Calculated properties

Q: What does r²SCAN+rVV10 give for K2MgSn2S6 (C2/m)?
A: The elastic stiffness constant C44 is 17.3 GPa, the elastic stiffness constant C55 is 19.6 GPa, the elastic stiffness constant C66 is 31.5 GPa, the elastic stiffness constant C15 is -6.3 GPa, the elastic stiffness constant C25 is 5.9 GPa and the elastic stiffness constant C35 is 0.6 GPa.

Task: estimate the r²SCAN+rVV10 result for francium europium chloride (FrEuCl3) (P4/mbm, tetragonal).
Answer: Eu spin moment magnitude (with SOC) 6.82 μB and net spin magnetic moment including spin–orbit interaction 6.98 μB per formula unit

Task: estimate the r2SCAN meta-GGA result for intermetallic LaMgPt2 (R-3m, rhombohedral) (remark: metallic, and in good metals electrons carry most of the heat).
Answer: Pugh's ratio B/G 2.62, longitudinal speed of sound 3.65 km/s, shear wave velocity 1.83 km/s, Debye-averaged speed of sound 2.06 km/s, Debye temperature 220 K and minimum lattice thermal conductivity κ_min 0.53 W/m·K

Task: estimate the r²SCAN with HSE06 band edges result for a Si-on-Hf substitution (Si_Hf) in monoclinic HfO2 (remark: further charges may be stable).
Answer: E(+1/0) - E_VBM 0.98 eV and E_CBM - E(+1/0) 4.71 eV

Task: estimate the r²SCAN+rVV10 result for AgB12H12 (P-1, triclinic).
Answer: in-plane electron mass 1.6 m_e, density of states effective mass for electrons 3.7 m_e, conduction band effective density of states N_c at room temperature 1.8e+20 per cm³, energy distance to the next-lowest conduction band with the same spin orientation 0.00 eV, hole effective mass 6.7 m_e and hole effective mass parallel to the layers 4.6 m_e

Task: estimate the r²SCAN+U result for ordered Sr2CuW0.4Mo0.6O6 (P-1, triclinic).
Answer: hull distance 27 meV atom⁻¹ and crystallographic density D_x 6.25 g/cc

Q: What does r2SCAN meta-GGA give for ordered CuGe0.5Si0.5As2 (I-4, tetragonal)?
A: The interband ε_2 at 0.5 eV is 37, the interband ε_2 at 0.75 eV is 22, the interband ε_2 at 1 eV is 17, the interband ε_2 at 1.25 eV is 9.4, the interband ε_2 at 1.5 eV is 9.6 and the interband ε_2 at 2 eV is 5.2.

Q: What does r2SCAN meta-GGA give for ordered CaPd2Sb0.5As1.5 (P-4m2, tetragonal)?
A: The Ca 3d PDOS at E_F (states/eV/Ca atom) is 0.24, the Pd 4d PDOS at E_F (states/eV/Pd atom) is 0.33, the Sb 5s PDOS at E_F (states/eV/Sb atom) is 0.054, the Sb 5p PDOS at E_F (states/eV/Sb atom) is 0.30, the As 4s PDOS at E_F (states/eV/As atom) is 0.045 and the As 4p PDOS at E_F (states/eV/As atom) is 0.49.

Task: estimate the r2SCAN meta-GGA result for intermetallic Fe3Pt4Ga (Pmmm, orthorhombic) (remark: metallic, and in good metals electrons carry most of the heat).
Answer: Pugh's ratio B/G 2.85, longitudinal speed of sound 4.53 km/s, shear wave velocity 2.22 km/s, Debye-averaged speed of sound 2.49 km/s, Debye temperature 306 K and minimum lattice thermal conductivity κ_min 0.85 W/m·K

Q: What does r2SCAN meta-GGA give for Li3Mg2TaO6 (C2/m)?
A: The density of states effective mass for electrons is 2.0 m_e, the conduction band effective density of states N_c at room temperature is 6.9e+19 per cm³, the energy separation between the two lowest conduction bands is 0.28 eV, the hole effective mass is 2.0 m_e, the density-of-states mass m_d* for holes is 6.0 m_e and the N_V (300 K) is 3.7e+20 per cm³.

Q: What does r2SCAN meta-GGA give for intermetallic Th6TcIn2 (P-62m, hexagonal)?
A: The density of states at the Fermi energy including spin-orbit interaction is 0.82 per eV per atom.

Task: estimate the r2SCAN meta-GGA result for lanthanum chromium palladium arsenide (La2CrPd3As4) (P-4m2, tetragonal).
Answer: La 5d PDOS per atom integrated over occupied states 2.1, band center ε_5d − E_F of occupied La states -2.93 eV, La 4f PDOS per atom integrated over occupied states 0.2, band center ε_4f − E_F of occupied La states -1.94 eV, Cr 3d PDOS per atom integrated over occupied states 4.9 and band center ε_3d − E_F of occupied Cr states -1.92 eV